Computed values

TiBi2 (Pnma); r2SCAN; cell volume: 298.1 Å³; number of atoms in the cell: 12; volume per atom: 24.84 Å³
ThPu2Se3 (C2/m); r2SCAN+rVV10; volume of the unit cell (Z = 2): 303.8 Å³; volume per atom: 25.32 Å³
Ga7P3Bi3Sb (R3m); PBEsol; unit-cell volume (hexagonal axes, Z = 3): 1092 Å³
Cs2Ag2PuSe4 (C2/m); r2SCAN+rVV10; volume of the unit cell (Z = 2): 530.6 Å³
CaZnSiTe4 (I-4); SevenNet-0 (machine-learned potential); cell volume: 478.7 Å³; number of formula units Z: 2
Ta2WSi6 (C222); PBE; unit-cell volume (Z = 2): 257.7 Å³
BaPdTe (P213); r2SCAN; volume of the unit cell (12 atoms): 366.8 Å³
LiZnInAsP (P3m1); r2SCAN; conventional cell volume: 100.6 Å³; number of atoms in the cell: 5
dimanganese arsenide (Mn2As) (P4/nmm); r2SCAN; unit cell volume: 94.08 Å³; number of atoms in the cell: 6; volume per atom: 15.68 Å³
LiPd3 (Pm-3m); PBEsol; unit cell volume (4 atoms): 55.74 Å³
FeNi9Li2 (P4/mmm); PBEsol; cell volume V: 125.5 Å³; number of formula units Z: 1; volume per atom: 10.46 Å³
PtNiGe (P4/nmm); BEEF-vdW; unit cell volume: 85.02 Å³; number of atoms in the cell: 6; volume per atom: 14.17 Å³
Ni4Ge3Si3 (P-6m2); PBE; cell volume V: 141.3 Å³; number of atoms in the cell: 10
AlMo2N5 (P-3); r2SCAN; conventional cell volume: 1127 Å³; number of atoms in the cell: 80
jadarite NaLiHSiB3O8; BLYP; unit-cell volume: 629.4 Å³; number of atoms in the cell: 60; volume per atom: 10.49 Å³
GeSiO4 (I-4); PBE; unit cell volume: 188.4 Å³; number of formula units Z: 2; volume per atom: 15.70 Å³